Calculated properties

1. La2NiRh3As4 (space group P-4m2, #115): r2SCAN magnitude of the Ni quadrupole coupling constant 1.59 MHz, highest Ni NQR frequency 0.797 MHz
2. EuAmZrVO6 (space group Cm): r2SCAN+U magnitude of the V quadrupole coupling constant 9.46 MHz, highest V NQR frequency 2.03 MHz
3. Y2ScCuAl3Ge2 (space group Amm2): r2SCAN magnitude of the Ge quadrupole coupling constant 42.4 MHz, highest Ge NQR frequency 7.03 MHz
4. Nb3BAs (space group Cmcm): r2SCAN magnitude of the As quadrupole coupling constant 38.6 MHz, highest As NQR frequency 19.3 MHz
5. SrMgSn6 (space group Amm2, #38): r2SCAN magnitude of the Mg quadrupole coupling constant 2.47 MHz, highest Mg NQR frequency 0.660 MHz
6. SrGe (space group Pnma, #62): r2SCAN magnitude of the Ge quadrupole coupling constant 58.7 MHz, highest Ge NQR frequency 9.46 MHz
7. RbLuTe4 (space group P4/nbm, #125): r2SCAN+rVV10 magnitude of the Lu quadrupole coupling constant 403 MHz, highest Lu NQR frequency 86.3 MHz, Te-site Vzz 71.1 ×10²¹ V/m², Te quadrupolar asymmetry parameter ηQ 0.24
8. Ba2Pt6GaB (space group R-3m, #166): r2SCAN magnitude of the Ga quadrupole coupling constant 47.8 MHz, highest Ga NQR frequency 23.9 MHz